Calculated properties

When monoclinic Ba5CaAg4 in C2/m is calculated with DFT (r2SCAN), the avg. Bader vol. (Ba) is 46.6 Å3, the avg. Bader vol. (Ca) is 20.6 Å3 and the avg. Bader vol. (Ag) is 41.6 Å3. We ran r2SCAN+U on monoclinic Ac2ZnFeO6 in C2/m and found that its avg. Bader vol. (Zn) is 7.8 Å3, its avg. Bader vol. (Fe) is 6.7 Å3, its avg. Bader vol. (Ac) is 19.9 Å3 and its avg. Bader vol. (O) is 11.8 Å3. We ran DFT (r2SCAN) on tetragonal MgZrRuRh in P4mm and found that its avg. Bader vol. (Mg) is 5.4 Å3, its avg. Bader vol. (Zr) is 12.7 Å3, its avg. Bader vol. (Ru) is 23.3 Å3 and its avg. Bader vol. (Rh) is 23.4 Å3. We ran DFT (r2SCAN) on monoclinic Y4Pd2Ga5 in P2/m and found that its avg. Bader vol. (Y) is 16.1 Å3, its avg. Bader vol. (Pd) is 23.4 Å3 and its avg. Bader vol. (Ga) is 24.4 Å3. We ran DFT (r2SCAN) on IrZnSn in P4/nmm and found that its avg. Bader vol. (Ir) is 19.6 Å3, its avg. Bader vol. (Zn) is 13.5 Å3 and its avg. Bader vol. (Sn) is 20.7 Å3. We ran DFT (r2SCAN) on Mg4Ga15Al in P4/mmm and found that its avg. Bader vol. (Mg) is 6.3 Å3, its avg. Bader vol. (Ga) is 21.0 Å3 and its avg. Bader vol. (Al) is 13.9 Å3. We ran r2SCAN+rVV10 on triclinic C20H22B2N2O14 in P-1 and found that its avg. Bader vol. (C) is 8.9 Å3, its avg. Bader vol. (H) is 3.4 Å3, its avg. Bader vol. (B) is 1.9 Å3, its avg. Bader vol. (O) is 17.1 Å3 and its avg. Bader vol. (N) is 12.9 Å3. When monoclinic Na3Ca2PaTe6 in C2/m is calculated with r2SCAN+rVV10, the avg. Bader vol. (Na) is 10.2 Å3, the avg. Bader vol. (Ca) is 14.7 Å3, the avg. Bader vol. (Pa) is 22.1 Å3 and the avg. Bader vol. (Te) is 49.9 Å3. When monoclinic uranyl metaborate in C2/c is calculated with r2SCAN+rVV10, the avg. Bader vol. (U) is 14.6 Å3, the avg. Bader vol. (B) is 1.4 Å3 and the avg. Bader vol. (O) is 15.7 Å3. We ran DFT (r2SCAN) on HfAgAu2 in Fm-3m and found that its avg. Bader vol. (Hf) is 13.2 Å3, its avg. Bader vol. (Ag) is 16.4 Å3 and its avg. Bader vol. (Au) is 21.4 Å3. When TaV2Ru3 in P4/mmm is calculated with DFT (r2SCAN), the avg. Bader vol. (Ta) is 14.8 Å3, the avg. Bader vol. (V) is 8.9 Å3 and the avg. Bader vol. (Ru) is 17.5 Å3. We ran r2SCAN+rVV10 on monoclinic C6H8N10 in P21/c and found that its avg. Bader vol. (C) is 5.7 Å3, its avg. Bader vol. (H) is 3.0 Å3 and its avg. Bader vol. (N) is 16.2 Å3. We ran r2SCAN+rVV10 on BaLaAgTe3 in P21/m and found that its avg. Bader vol. (Ag) is 22.1 Å3, its avg. Bader vol. (Ba) is 28.9 Å3, its avg. Bader vol. (La) is 23.3 Å3 and its avg. Bader vol. (Te) is 45.9 Å3. When triclinic Li7Mn5O12 in P-1 is calculated with r2SCAN+U, the avg. Bader vol. (Li) is 2.9 Å3, the avg. Bader vol. (Mn) is 7.2 Å3 and the avg. Bader vol. (O) is 12.7 Å3. We ran r2SCAN+rVV10 on Cs3Sc3TiS8 in R-3m and found that its avg. Bader vol. (Cs) is 33.6 Å3, its avg. Bader vol. (Sc) is 10.1 Å3, its avg. Bader vol. (Ti) is 9.2 Å3 and its avg. Bader vol. (S) is 29.8 Å3. We ran DFT (r2SCAN) on hexagonal Pd2SnTe in P-6m2 and found that its avg. Bader vol. (Pd) is 18.8 Å3, its avg. Bader vol. (Sn) is 20.4 Å3 and its avg. Bader vol. (Te) is 25.8 Å3. When tetragonal FePdPtAu in P4mm is calculated with DFT (r2SCAN), the avg. Bader vol. (Fe) is 9.9 Å3, the avg. Bader vol. (Pd) is 16.0 Å3, the avg. Bader vol. (Pt) is 17.5 Å3 and the avg. Bader vol. (Au) is 17.4 Å3. We ran r2SCAN+U on orthorhombic TlCdCrF6 in Imma and found that its avg. Bader vol. (Tl) is 31.2 Å3, its avg. Bader vol. (Cd) is 14.4 Å3, its avg. Bader vol. (Cr) is 7.4 Å3 and its avg. Bader vol. (F) is 14.3 Å3. When cubic Cu3MgTe4 in P-43m is calculated with DFT (r2SCAN), the avg. Bader vol. (Cu) is 16.8 Å3, the avg. Bader vol. (Mg) is 6.0 Å3 and the avg. Bader vol. (Te) is 35.4 Å3. We ran DFT (r2SCAN) on orthorhombic strontium zirconate in Cmcm and found that its avg. Bader vol. (Sr) is 16.6 Å3, its avg. Bader vol. (Zr) is 9.9 Å3 and its avg. Bader vol. (O) is 14.4 Å3. When tetragonal ScPd3Al2 in P4/mmm is calculated with DFT (r2SCAN), the avg. Bader vol. (Sc) is 11.1 Å3, the avg. Bader vol. (Pd) is 22.6 Å3 and the avg. Bader vol. (Al) is 6.6 Å3. When tetragonal ScMg4 in I4/m is calculated with DFT (r2SCAN), the avg. Bader vol. (Sc) is 21.4 Å3 and the avg. Bader vol. (Mg) is 23.4 Å3. We ran r2SCAN+U on Ca2TaWO6 in R3 and found that its avg. Bader vol. (Ca) is 11.9 Å3, its avg. Bader vol. (Ta) is 8.9 Å3, its avg. Bader vol. (W) is 12.9 Å3 and its avg. Bader vol. (O) is 13.2 Å3. When tetragonal Y5Au2Sn in I4/mcm is calculated with DFT (r2SCAN), the avg. Bader vol. (Y) is 18.9 Å3, the avg. Bader vol. (Au) is 35.3 Å3 and the avg. Bader vol. (Sn) is 45.6 Å3. When orthorhombic MoAl2 in Cmcm is calculated with DFT (r2SCAN), the avg. Bader vol. (Mo) is 25.7 Å3 and the avg. Bader vol. (Al) is 9.7 Å3. When monoclinic Ga2Al3O8 in C2/m is calculated with DFT (r2SCAN), the avg. Bader vol. (Ga) is 8.4 Å3, the avg. Bader vol. (Al) is 3.1 Å3 and the avg. Bader vol. (O) is 12.5 Å3. We ran r2SCAN+rVV10 on MgGeS3 in C2/m and found that its avg. Bader vol. (Mg) is 6.2 Å3, its avg. Bader vol. (Ge) is 13.1 Å3 and its avg. Bader vol. (S) is 30.2 Å3. When Sc6Pd5Cu in Immm is calculated with DFT (r2SCAN), the avg. Bader vol. (Sc) is 11.0 Å3, the avg. Bader vol. (Pd) is 25.1 Å3 and the avg. Bader vol. (Cu) is 21.1 Å3. We ran DFT (r2SCAN) on trigonal La2MgZn3 in P-3m1 and found that its avg. Bader vol. (La) is 24.7 Å3, its avg. Bader vol. (Mg) is 8.7 Å3 and its avg. Bader vol. (Zn) is 28.2 Å3. We ran DFT (r2SCAN) on CsHSi2O5 in Pnma and found that its avg. Bader vol. (Cs) is 38.0 Å3, its avg. Bader vol. (H) is 1.1 Å3, its avg. Bader vol. (Si) is 2.8 Å3 and its avg. Bader vol. (O) is 18.5 Å3. When monoclinic AgBiCuF6 in C2/c is calculated with r2SCAN+U, the avg. Bader vol. (Ag) is 20.8 Å3, the avg. Bader vol. (Bi) is 18.7 Å3, the avg. Bader vol. (Cu) is 9.4 Å3 and the avg. Bader vol. (F) is 14.8 Å3. When orthorhombic LaY2Ga4 in Immm is calculated with DFT (r2SCAN), the avg. Bader vol. (La) is 23.7 Å3, the avg. Bader vol. (Y) is 18.3 Å3 and the avg. Bader vol. (Ga) is 26.9 Å3.